DFT results

With r2SCAN+rVV10 with HSE06 band edges, we obtain for cubic ZrO$_{2}$(110) on top of orthorhombic BaMgF$_{4}$(010) a ΔE$_{v}$ (film relative to the substrate) of 3.56 eV and a ΔE$_{c}$ (film relative to the substrate) of -0.91 eV.
With r2SCAN+rVV10 with HSE06 band edges, we obtain for Pnma MoO3(100) on Pnma Bi2S3(100) a ΔE$_{v}$ (film relative to the substrate) of -2.87 eV and a ΔE$_{c}$ (film relative to the substrate) of -1.29 eV.
Calculations on cubic NaCl(110) on top of orthorhombic ZnGeN$_{2}$(010) with r2SCAN+rVV10 with HSE06 band edges yield a ΔE$_{v}$ (film relative to the substrate) of -2.22 eV and a ΔE$_{c}$ (film relative to the substrate) of 1.20 eV.
Calculations on TiO$_{2}$(112) (I4$_{1}$/amd) on top of rhombohedral La$_{4}$Ti$_{3}$O$_{12}$(10$\bar{1}$4) with r2SCAN+rVV10 with HSE06 band edges yield a ΔE$_{v}$ (film relative to the substrate) of -0.219 eV and a ΔE$_{c}$ (film relative to the substrate) of -1.12 eV.
With r2SCAN+rVV10 with HSE06 band edges, we obtain for cubic LaAlO$_{3}$(110) on top of monoclinic Y$_{2}$GeO$_{5}$(20$\bar{1}$) a ΔE$_{v}$ (film relative to the substrate) of -0.11 eV and a ΔE$_{c}$ (film relative to the substrate) of -1.11 eV.
With r2SCAN+rVV10 with HSE06 band edges, we obtain for rhombohedral AlF$_{3}$(01$\bar{1}$2) on top of TiO$_{2}$(100) (P4$_{2}$/mnm) a ΔE$_{v}$ (film relative to the substrate) of -2.74 eV and a ΔE$_{c}$ (film relative to the substrate) of 4.63 eV.
With r2SCAN+rVV10 with HSE06 band edges, we obtain for trigonal MgCl$_{2}$(0001) on top of orthorhombic PdF$_{4}$(100) a ΔE$_{v}$ (film relative to the substrate) of 1.51 eV and a ΔE$_{c}$ (film relative to the substrate) of 5.56 eV.
With r2SCAN+rVV10 with HSE06 band edges, we obtain for cubic LiBr(100) on top of cubic MgAl$_{2}$O$_{4}$(110) a ΔE$_{v}$ (film relative to the substrate) of 1.01 eV and a ΔE$_{c}$ (film relative to the substrate) of -0.128 eV.